Computed values

| compound | space group | system | functional | result |
|---|---|---|---|---|
| RuNiAl2 | P4/mmm | +3% biaxial strain in the (100) plane | DFT-r2SCAN | lattice constant c 3.102 Å; density 6.823 g/cm³; mean distance to the nearest neighbour 2.529 Å; shortest distance from Ni to its first shell of neighbours 2.529 Å; longest distance from Ni to its first shell of neighbours 2.609 Å; strain normal to the (100) plane -1.900 % |
| ordered Mg0.5Zn0.5O | R3m | biaxially strained by +2.4% in the (10-10) plane | DFT-r2SCAN | lattice constant c 16.10 Å; density 4.176 g/cm³; mean distance to the nearest neighbour 1.983 Å; shortest distance from O to its first shell of neighbours 1.970 Å; longest distance from O to its first shell of neighbours 2.002 Å; strain normal to the (10-10) plane -2.433 % |